Computed values

Within r2SCAN, the (01-12) surface of PdGe64 (R-3m) is found to have a surface energy of 1.10 J/m2.
Within PET-OMAD-S (machine-learned potential), the (100) surface of ZrRhAu (I4mm) (8.5 Å thick) is found to have a surface energy of 2.02 J/m2.
Within r2SCAN, the (0001) surface of NaTaS2 (P63/mmc) (remark: may be polar) is found to have a surface energy of 1.09 J/m2.
The (01-11) surface of CaZn2OS2 (P3m1) was studied in r2SCAN, where its surface energy equals 0.78 J/m2.
The (100) surface of Pb4STe3 (C2/m) (7.3 Å film) was studied in r2SCAN, where its surface energy equals 0.59 J/m2.
The (110) surface of Sr2BeSi2O7 (C2/c) was studied in r2SCAN, where its surface energy equals 0.90 J/m2.
The (100) surface of (ClF2)(PF6) (C2/c) was studied in r²SCAN+rVV10, where its surface energy equals 0.14 J/m2.
The (210) surface of (BF3)(PF3) (P1) was studied in r²SCAN+rVV10, where its surface energy equals 0.10 J/m2.